Simulation summary

Crystal  Space group  Case  Theory  Remark  Result
Pt₆Sr₂GeSi  C2/m  -  DFT (r2SCAN)  -  interband contribution to ε_2 at 3 eV 14; interband contribution to ε_2 at 5 eV 4.6
TiCuIn₂ intermetallic  P4/mmm  -  DFT (r2SCAN)  -  ⟨ε_2^inter⟩ (800–2500 nm) 24
palladium germanide Pd₃Ge  I4/mcm  neutral germanium vacancy, 32-atom host supercell, Ge-rich regime  PET-OMat-S (machine-learned potential)  -  formation energy E_f 2.38 eV
ZnBeGe₂As₄  I4̄2m  -  hybrid DFT (HSE06)  -  volume 21.1 Å³ per atom
magnesium aluminum selenide MgAl₂Se₄  R3̄m  aluminum vacancy  r2SCAN+rVV10 with HSE06 band edges  further charges may be stable  zero-phonon line for electron capture in charge state -1 1.07 eV; lattice relaxation energy for electron capture by the -1 charge state 1.39 eV; ⟨ħω⟩ (e⁻ capture, initial q = -1) 23 meV; Huang–Rhys factor (lower bound) for electron capture in the -1 charge state 60.4; configuration-coordinate crossing-point barrier for electron capture by the -1 charge state 0.02 eV
titanium manganese zinc hydride Ti₇Mn₈ZnH₂  Cmmm  double counting: fixed, bands: r2scan, kelvin: 600  r2SCAN+DMFT at 600 K with a fixed double counting  -  share of the density of states projected onto magnetic ions at the poorer gap edge in dynamical mean-field theory (0 if there is no gap or a wide band sets it) 0.00 %
lithium yttrium oxide LiY₂O₃  Cmmm  -  DFT (r2SCAN)  -  volume 12.6 Å³ per atom
calcium cadmium antimonide CaCd₂Sb₂  P3̄m1  conduction-band electrons  r2SCAN + spin-orbit coupling  The undoped crystal's own electrons and holes change the coefficient by 10 μV/K or more up to 10¹⁸ per cm³ at 600 K and up to 10¹⁹ at 900 K, and the second set's often at heavier doping and lower temperature too. Those values hang on the gap, and on giving electrons and holes the same relaxation time. r2SCAN usually makes a gap too narrow. HSE06 gives these bands a gap of 0.56 eV  thermopower S with 1e+18 carriers/cm³ at 300 K -380 μV K⁻¹; thermopower S with 1e+19 carriers/cm³ at 300 K -205 μV K⁻¹; thermopower S with 1e+20 carriers/cm³ at 300 K -104 μV K⁻¹; thermopower S with 1e+21 carriers/cm³ at 300 K -30 μV K⁻¹
vanadium chromium carbide V₂Cr₂C₃  C2/m  -  DFT (r2SCAN)  -  vanadium electric field gradient (V_zz) 2.92 ×10²¹ V/m²; EFG asymmetry (V) 0.57; magnitude of the V quadrupole coupling constant 3.67 MHz; maximum vanadium nuclear quadrupole resonance (NQR) frequency 0.759 MHz; chromium electric field gradient (V_zz) -2.97 ×10²¹ V/m²; EFG asymmetry (Cr) 0.06
NiCrP₂O₈  P1  -  r2SCAN+U  -  volume 11.5 Å³ per atom
yttrium gold selenide Y₇Au₂Se₂  Imm2  -  DFT (r2SCAN)  -  bulk modulus K 67 GPa
Hf₃Ti₃Al₂ intermetallic  Pmmm  -  DFT (r2SCAN)  -  Bader partial charge averaged over Hf sites 0.16 e; Bader partial charge averaged over Ti sites 0.57 e; Bader partial charge averaged over Al sites -1.10 e
Ca₃B₂N₄  Pnnm  -  DFT (r2SCAN)  -  Bader partial charge averaged over Ca sites 1.54 e; Bader partial charge averaged over B sites 2.13 e; Bader partial charge averaged over N sites -2.22 e
cobalt rhodium zirconium telluride CoRhZrTe₆  Pm  NM calculation  r2SCAN+rVV10  -  volume 25.2 Å³ per atom
Na₃B₇O₁₂  P1̄  -  hybrid DFT (HSE06)  -  theoretical direct band gap 6.80 eV; theoretical fundamental gap including spin–orbit effects 6.72 eV
RbB5O6(OH)4·2H2O  Aea2  -  r2SCAN and r2SCAN+rVV10  signs depend on the cell's orientation  Pockels coefficient r42 -1.03 pm/V; Pockels coefficient r23 -0.82 pm/V; Pockels coefficient r33 0.74 pm/V; Pockels coefficient r51 0.14 pm/V; Pockels coefficient r13 0.09 pm/V
HfZrRh₆ intermetallic  P4/mmm  -  r2SCAN+SOC  -  volume 15.1 Å³ per atom
orthorhombic ZnGeN₂(010) slab  Pna2₁  -  r2SCAN+rVV10  -  surface energy γ 2.10 J/m²
Bi₂TeO₆  P2₁/c  -  DFT (r2SCAN)  -  high-frequency edge of the phonon DOS 702 cm^-1; highest LO phonon frequency at Γ 702 cm^-1; arithmetic mean of the phonon frequencies 338 cm^-1; T_D derived from the average phonon frequency 648 K; width of the widest forbidden frequency range between phonon bands 11 cm^-1; zero-point energy correction 62.8 meV per atom
erbium scandium indium selenide ErSc₂In₃Se₆  C2/m  -  r2SCAN+rVV10  -  nearest-neighbour Sc–Se distance 2.72 angstrom; nearest-neighbour Er–Se distance 2.80 angstrom; nearest-neighbour In–Se distance 3.18 angstrom
BaNiSn3  I4mm  +2% biaxial strain in the (001) plane  DFT (r2SCAN)  -  volume 26.3 Å³ per atom
scandium bismuth selenide ScBiSe  I4/mmm  -  PET-OMat-S (machine-learned potential)  -  enthalpy of formation -0.85 eV atom⁻¹
Ag₂ZnSn intermetallic  P4/mmm  -  DFT (r2SCAN)  -  reflectance trough wavelength 620 nm; reflectivity at the dip wavelength 74 %
F4̄3m CuCl(110)/Cmcm Ta₃N₅(001) junction  -  -  r2SCAN+rVV10 with HSE06 band edges  -  barrier height for holes going from CuCl to Ta₃N₅ 1.05 eV; barrier height for electrons going from Ta₃N₅ to CuCl 1.17 eV
Au₂CuSn intermetallic  R3m  -  DFT (r2SCAN)  -  elastic tensor component C11 124 GPa; elastic tensor component C12 93.5 GPa; elastic tensor component C13 87.0 GPa; elastic tensor component C33 124 GPa; elastic tensor component C44 7.2 GPa; elastic tensor component C14 -9.0 GPa
magnesium mercury cadmium selenide MgHgCd₂Se₄  I4̄2m  -  r2SCAN + spin-orbit coupling  The undoped crystal's own electrons and holes change the coefficient by 10 μV/K or more up to 10¹⁸ per cm³ at 900 K, and the second set's often at heavier doping and lower temperature too. Those values hang on the gap, and on giving electrons and holes the same relaxation time. r2SCAN usually makes a gap too narrow. HSE06 gives these bands a gap of 1.50 eV  intrinsic S_aa(600 K) -677 μV K⁻¹; intrinsic S_aa(900 K) -444 μV K⁻¹; intrinsic Seebeck coefficient along the c axis at 600 K -657 μV K⁻¹; intrinsic Seebeck coefficient along the c axis at 900 K -425 μV K⁻¹
erbium iron germanide Er₃Fe₄Ge₄  Immm  -  DFT (r2SCAN)  -  orbital-resolved DOS at E_F for Er 5d (eV⁻¹ per Er atom) 0.47; orbital-resolved DOS at E_F for Fe 3d (eV⁻¹ per Fe atom) 0.88; orbital-resolved DOS at E_F for Ge 4s (eV⁻¹ per Ge atom) 0.011; orbital-resolved DOS at E_F for Ge 4p (eV⁻¹ per Ge atom) 0.14
Rb2SrBr4  Pbam  -  r2SCAN+rVV10  -  rubidium electric field gradient (V_zz) -2.27 ×10²¹ V/m²; EFG asymmetry (Rb) 0.99; magnitude of the Rb quadrupole coupling constant 7.34 MHz; maximum rubidium nuclear quadrupole resonance (NQR) frequency 4.23 MHz; strontium electric field gradient (V_zz) 3.67 ×10²¹ V/m²; EFG asymmetry (Sr) 0.87
quartz (SiO₂)  P3₂21  substitutional hafnium on the silicon site neighboring substitutional nitrogen on the oxygen site  hybrid DFT (HSE06)  Hf_Si–N_O(+3) may not be converged  ε(2+/3+) − E_v 0.24 eV; E_c − ε(2+/3+) 7.54 eV
CaLaAu₂Zn₂ intermetallic  P3̄m1  -  DFT (r2SCAN)  -  Bader partial charge averaged over Ca sites 1.41 e; Bader partial charge averaged over La sites 1.58 e; Bader partial charge averaged over Au sites -1.39 e; Bader partial charge averaged over Zn sites -0.11 e
rutile SnO2  P42/mnm  Sb on Sn's site next to a vacancy of Sn  hybrid DFT (HSE06)  Sb_Sn–v_Sn(+1) can rearrange into a lower defect; the host may rearrange around Sb_Sn–v_Sn(+1); Sb_Sn–v_Sn can rearrange into a lower defect; v_Sn(0) can rearrange into a lower defect; the host may rearrange around v_Sn(0); v_Sn can rearrange into a lower defect  pairing energy (energy cost of separating the pair) for Sb(Sn)• + V(Sn)× -> (Sb(Sn)-V(Sn))• 0.61 eV
strontium aluminum phosphide Sr₃AlP₃  Cmce  substitutional silicon on the aluminum site  hybrid DFT (HSE06)  further charges may be stable  ε(0/+) − E_v 1.76 eV; E_c − ε(0/+) 0.03 eV